Calculated properties

At the r2SCAN level, half-Heusler BiLaPd shows a unit cell volume (Z = 4) of 332.0 Å³.
At the r2SCAN+rVV10 level, FLuO (space group P4/nmm) shows a unit cell volume (6 atoms) of 74.88 Å³.